{"formula": "CaFeRuB2", "sg": "I-4m2", "xc": "r²SCAN", "E above hull [meV per atom]": 58, "E_coh [eV atom⁻¹]": 5.39, "density of states at the Fermi level [per eV per atom]": 0.21, "bare electronic specific heat coefficient γ [mJ/(mol K²)]": 2.45, "ρ [g/cm3]": 5.05}
{"formula": "BaSrSi4", "sg": "C222_1", "xc": "r²SCAN", "E above hull [meV per atom]": 13, "E_coh [eV atom⁻¹]": 4.18, "density of states at the Fermi level [per eV per atom]": 0.05, "bare electronic specific heat coefficient γ [mJ/(mol K²)]": 0.66, "ρ [g/cm3]": 3.82}
{"formula": "LaPd3Al5", "sg": "Cmcm", "xc": "r²SCAN", "E above hull [meV per atom]": 62, "E_coh [eV atom⁻¹]": 4.57, "density of states at the Fermi level [per eV per atom]": 0.38, "bare electronic specific heat coefficient γ [mJ/(mol K²)]": 8.10, "ρ [g/cm3]": 5.91}
{"formula": "Pd9SnSb2", "sg": "P4/mmm", "xc": "r²SCAN", "E above hull [meV per atom]": 48, "E_coh [eV atom⁻¹]": 4.17, "density of states at the Fermi level [per eV per atom]": 0.55, "bare electronic specific heat coefficient γ [mJ/(mol K²)]": 15.5, "ρ [g/cm3]": 11.29, "DFT+SOC formation energy [eV atom⁻¹]": -0.397}
{"formula": "TiMn2Rh3", "sg": "Cmmm", "xc": "r²SCAN", "E above hull [meV per atom]": 0.0, "E_coh [eV atom⁻¹]": 5.26, "density of states at the Fermi level [per eV per atom]": 0.23, "bare electronic specific heat coefficient γ [mJ/(mol K²)]": 3.24, "ρ [g/cm3]": 9.04}
{"formula": "MgIn3", "sg": "Pm-3m", "xc": "r²SCAN", "E above hull [meV per atom]": 15, "E_coh [eV atom⁻¹]": 2.30, "density of states at the Fermi level [per eV per atom]": 0.32, "bare electronic specific heat coefficient γ [mJ/(mol K²)]": 3.00, "ρ [g/cm3]": 6.30}
{"formula": "Zr4SbAsP2", "sg": "P-6m2", "xc": "r²SCAN", "E above hull [meV per atom]": 3, "E_coh [eV atom⁻¹]": 5.76, "density of states at the Fermi level [per eV per atom]": 0.25, "bare electronic specific heat coefficient γ [mJ/(mol K²)]": 4.72, "ρ [g/cm3]": 6.36, "DFT+SOC formation energy [eV atom⁻¹]": -1.392}
{"formula": "Ac2SeCl2", "sg": "R-3m", "xc": "r2SCAN+rVV10", "E above hull [meV per atom]": 120, "E_coh [eV atom⁻¹]": 4.93, "density of states at the Fermi level [per eV per atom]": 0.37, "bare electronic specific heat coefficient γ [mJ/(mol K²)]": 4.40, "ρ [g/cm3]": 6.39, "DFT+SOC formation energy [eV atom⁻¹]": -2.315}
{"formula": "CaFe3Si2", "sg": "P6/mmm", "xc": "r²SCAN", "E above hull [meV per atom]": 96, "E_coh [eV atom⁻¹]": 4.49, "density of states at the Fermi level [per eV per atom]": 0.64, "bare electronic specific heat coefficient γ [mJ/(mol K²)]": 9.06, "ρ [g/cm3]": 5.00}
{"formula": "Mn3Co3Ga2", "sg": "Pmmm", "xc": "r²SCAN", "E above hull [meV per atom]": 41, "E_coh [eV atom⁻¹]": 3.90, "density of states at the Fermi level [per eV per atom]": 0.53, "bare electronic specific heat coefficient γ [mJ/(mol K²)]": 10.08, "ρ [g/cm3]": 7.82}
{"formula": "Sc6FeSb2", "sg": "P-62m", "xc": "r²SCAN", "E above hull [meV per atom]": 19, "E_coh [eV atom⁻¹]": 4.38, "density of states at the Fermi level [per eV per atom]": 0.65, "bare electronic specific heat coefficient γ [mJ/(mol K²)]": 13.77, "ρ [g/cm3]": 4.73, "DFT+SOC formation energy [eV atom⁻¹]": -0.607}
{"formula": "SmPdPb", "sg": "P-62m", "xc": "r²SCAN", "remark": "4f levels left out", "E above hull [meV per atom]": 0.0, "density of states at the Fermi level [per eV per atom]": 0.39, "bare electronic specific heat coefficient γ [mJ/(mol K²)]": 2.73, "ρ [g/cm3]": 10.97, "DFT+SOC formation energy [eV atom⁻¹]": -0.827}
{"formula": "Lu2Zn17", "sg": "R-3m", "xc": "r²SCAN", "E above hull [meV per atom]": 0.0, "E_coh [eV atom⁻¹]": 2.01, "density of states at the Fermi level [per eV per atom]": 0.21, "bare electronic specific heat coefficient γ [mJ/(mol K²)]": 9.5, "ρ [g/cm3]": 8.43}
{"formula": "Ba2RhSbN", "sg": "P4/mmm", "xc": "r2SCAN+rVV10", "E above hull [meV per atom]": 99, "E_coh [eV atom⁻¹]": 4.38, "density of states at the Fermi level [per eV per atom]": 0.38, "bare electronic specific heat coefficient γ [mJ/(mol K²)]": 4.50, "ρ [g/cm3]": 6.30, "DFT+SOC formation energy [eV atom⁻¹]": -0.811}
{"formula": "SrAgGa", "sg": "P6_3/mmc", "xc": "r²SCAN", "E above hull [meV per atom]": 85, "E_coh [eV atom⁻¹]": 2.86, "density of states at the Fermi level [per eV per atom]": 0.67, "bare electronic specific heat coefficient γ [mJ/(mol K²)]": 4.74, "ρ [g/cm3]": 5.67}
{"formula": "Ca2Rh2Cu", "sg": "Immm", "xc": "r²SCAN", "E above hull [meV per atom]": 32, "E_coh [eV atom⁻¹]": 4.13, "density of states at the Fermi level [per eV per atom]": 0.49, "bare electronic specific heat coefficient γ [mJ/(mol K²)]": 5.75, "ρ [g/cm3]": 5.86}
{"formula": "SrNiSn3", "sg": "I4mm", "xc": "r²SCAN", "E above hull [meV per atom]": 7, "E_coh [eV atom⁻¹]": 3.69, "density of states at the Fermi level [per eV per atom]": 0.34, "bare electronic specific heat coefficient γ [mJ/(mol K²)]": 4.05, "ρ [g/cm3]": 6.80, "DFT+SOC formation energy [eV atom⁻¹]": -0.439}
{"formula": "La6RuZn5", "sg": "Immm", "xc": "r²SCAN", "E above hull [meV per atom]": 30, "E_coh [eV atom⁻¹]": 3.42, "density of states at the Fermi level [per eV per atom]": 0.75, "bare electronic specific heat coefficient γ [mJ/(mol K²)]": 21.1, "ρ [g/cm3]": 6.80}
{"formula": "BaMgIn2Ga2", "sg": "P-3m1", "xc": "r²SCAN", "E above hull [meV per atom]": 96, "E_coh [eV atom⁻¹]": 2.72, "density of states at the Fermi level [per eV per atom]": 0.50, "bare electronic specific heat coefficient γ [mJ/(mol K²)]": 7.08, "ρ [g/cm3]": 5.62}
{"formula": "Ti4W2C3S3", "sg": "C2/c", "xc": "r²SCAN", "E above hull [meV per atom]": 95, "E_coh [eV atom⁻¹]": 6.54, "density of states at the Fermi level [per eV per atom]": 0.34, "bare electronic specific heat coefficient γ [mJ/(mol K²)]": 9.7, "ρ [g/cm3]": 7.58, "DFT+SOC formation energy [eV atom⁻¹]": -0.995}
{"formula": "Fe2Al", "sg": "I4/mmm", "xc": "r²SCAN", "E above hull [meV per atom]": 27, "E_coh [eV atom⁻¹]": 4.51, "density of states at the Fermi level [per eV per atom]": 0.41, "bare electronic specific heat coefficient γ [mJ/(mol K²)]": 2.88, "ρ [g/cm3]": 6.19}
{"formula": "Ta6VW5", "sg": "Immm", "xc": "r²SCAN", "E above hull [meV per atom]": 21, "E_coh [eV atom⁻¹]": 7.78, "density of states at the Fermi level [per eV per atom]": 0.66, "bare electronic specific heat coefficient γ [mJ/(mol K²)]": 18.6, "ρ [g/cm3]": 17.01, "DFT+SOC formation energy [eV atom⁻¹]": -0.090}
{"formula": "PdCu14Ge", "sg": "Amm2", "xc": "r²SCAN", "E above hull [meV per atom]": 29, "E_coh [eV atom⁻¹]": 3.93, "density of states at the Fermi level [per eV per atom]": 0.32, "bare electronic specific heat coefficient γ [mJ/(mol K²)]": 12.0, "ρ [g/cm3]": 9.31}
{"formula": "SrFe6Ge6", "sg": "P6/mmm", "xc": "r²SCAN", "E above hull [meV per atom]": 102, "E_coh [eV atom⁻¹]": 4.16, "density of states at the Fermi level [per eV per atom]": 0.26, "bare electronic specific heat coefficient γ [mJ/(mol K²)]": 7.9, "ρ [g/cm3]": 7.44}
{"formula": "Hf3CoN", "sg": "Cmcm", "xc": "r²SCAN", "E above hull [meV per atom]": 0.0, "E_coh [eV atom⁻¹]": 6.73, "density of states at the Fermi level [per eV per atom]": 0.35, "bare electronic specific heat coefficient γ [mJ/(mol K²)]": 4.15, "ρ [g/cm3]": 13.06, "DFT+SOC formation energy [eV atom⁻¹]": -1.009}
{"formula": "Mg5Al9", "sg": "R-3m", "xc": "r²SCAN", "E above hull [meV per atom]": 56, "E_coh [eV atom⁻¹]": 2.88, "density of states at the Fermi level [per eV per atom]": 0.38, "bare electronic specific heat coefficient γ [mJ/(mol K²)]": 12.6, "ρ [g/cm3]": 2.27}
{"formula": "Pd6CuSn", "sg": "P4/mmm", "xc": "r²SCAN", "E above hull [meV per atom]": 42, "E_coh [eV atom⁻¹]": 4.22, "density of states at the Fermi level [per eV per atom]": 0.81, "bare electronic specific heat coefficient γ [mJ/(mol K²)]": 15.20, "ρ [g/cm3]": 11.28, "DFT+SOC formation energy [eV atom⁻¹]": -0.251}
{"formula": "Sr3Al2Ge2", "sg": "Immm", "xc": "r²SCAN", "E above hull [meV per atom]": 0.0, "E_coh [eV atom⁻¹]": 3.51, "density of states at the Fermi level [per eV per atom]": 0.27, "bare electronic specific heat coefficient γ [mJ/(mol K²)]": 4.41, "ρ [g/cm3]": 3.87}
{"formula": "Ca2AuGa3", "sg": "Pmm2", "xc": "r²SCAN", "E above hull [meV per atom]": 24, "E_coh [eV atom⁻¹]": 3.35, "density of states at the Fermi level [per eV per atom]": 0.37, "bare electronic specific heat coefficient γ [mJ/(mol K²)]": 5.22, "ρ [g/cm3]": 6.15, "DFT+SOC formation energy [eV atom⁻¹]": -0.674}
{"formula": "Sr6Bi2AsSe", "sg": "P2_1/c", "xc": "r2SCAN+rVV10", "E above hull [meV per atom]": 104, "E_coh [eV atom⁻¹]": 3.58, "density of states at the Fermi level [per eV per atom]": 0.26, "bare electronic specific heat coefficient γ [mJ/(mol K²)]": 6.1, "ρ [g/cm3]": 4.85, "DFT+SOC formation energy [eV atom⁻¹]": -1.314}
{"formula": "Mn2Fe5Al", "sg": "I4/mmm", "xc": "r²SCAN", "E above hull [meV per atom]": 59, "E_coh [eV atom⁻¹]": 4.22, "density of states at the Fermi level [per eV per atom]": 0.40, "bare electronic specific heat coefficient γ [mJ/(mol K²)]": 7.44, "ρ [g/cm3]": 6.94}
{"formula": "NiPt9Cu2", "sg": "P4/mmm", "xc": "r²SCAN", "E above hull [meV per atom]": 8, "E_coh [eV atom⁻¹]": 5.42, "density of states at the Fermi level [per eV per atom]": 0.80, "bare electronic specific heat coefficient γ [mJ/(mol K²)]": 22.7, "ρ [g/cm3]": 18.68, "DFT+SOC formation energy [eV atom⁻¹]": -0.107}